Simulation summary

- Ga2SbAs in Pna2_1: r2SCAN+rVV10 magnetic moment 0.00 μB/formula unit
- CdZnZr2N4 in P3m1: HSE06 magnetic moment 0.00 μB/formula unit
- Ag2Bi2O3 in Pm: r2SCAN+rVV10 magnetic moment 0.00 μB/formula unit
- Hf2VWMn4 in R-3m: LDA magnetic moment 0.00 μB/formula unit
- Ce3Ni6Ga5 in Immm: r²SCAN (remark: the magnetic order is undecided) magnetic moment 0.00 μB/formula unit
- K11Zr24N36 in P-31m: r²SCAN magnetic moment 0.00 μB/formula unit
- Y6SbP4 in Cmcm: r²SCAN magnetic moment 0.00 μB/formula unit
- InMnO3 in P6_3/mmc: PBE (remark: not the ground state) magnetic moment 3.77 μB/formula unit
- spinel ZnGa2O4: PBEsol magnetic moment 0.00 μB/formula unit
- CsMnInF6 in F-43m: r2SCAN+U magnetic moment 0.00 μB/formula unit
- NaNiGe2O6 in C2/c: r²SCAN (remark: another spin order may be lower) magnetic moment 1.0 μB/formula unit
- Y4Ir3Ge in Amm2: r²SCAN magnetic moment 0.00 μB/formula unit